Calculated properties

1. rhombohedral CaBi2SnO6 (space group R3): DFT-r2SCAN (remark: signs depend on the cell's orientation) lattice contribution to the linear electro-optic coefficient r51 -11.5 pm/V, lattice contribution to the linear electro-optic coefficient r13 -10.8 pm/V, lattice contribution to the linear electro-optic coefficient r33 -10.3 pm/V, lattice contribution to the linear electro-optic coefficient r22 -7.16 pm/V, lattice contribution to the linear electro-optic coefficient r41 -3.78 pm/V, lattice contribution to the linear electro-optic coefficient r11 -3.34 pm/V